Calculations on La2SH4 in R-3m, No. 166 with DFT-PBEsol yield a bulk elastic modulus of 79 GPa.
Calculations on TiScC2 in P63/mmc, No. 194 with DFT-r2SCAN yield a scandium 3d density of states at the Fermi energy per eV per scandium atom of 0.54, a titanium 3d density of states at the Fermi energy per eV per titanium atom of 0.60 and a carbon 2p density of states at the Fermi energy per eV per carbon atom of 0.050.
Calculations on K2Cs2RbF5 in C2/m, No. 12 with r2SCAN0 yield a calculated energy gap of 8.79 eV.
Calculations on Zr5YN4 in C2/m, No. 12 with DFT-r2SCAN yield a bulk elastic modulus of 178 GPa.